With DFT (PBE), we obtain for osmium vanadium silicide (Os2VSi) (Fm-3m, No. 225) a mass per unit volume of 14.32 g/cm³, an energy relative to competing phases of 14 meV/atom, an atomisation energy per atom of 7.02 eV atom⁻¹ and a DOS at the Fermi level of 0.42 per eV per atom.